formula  space group  case  method  work of adhesion W$_{ad}$ on Mg(0001) (r2SCAN) [J m⁻²]  wetting ratio with the magnesium (0001) surface calculated using the r²SCAN meta-GGA
Y$_2$Zn$_2$Te  #166  partner: Mg(0001)  r²SCAN  1.30  1.067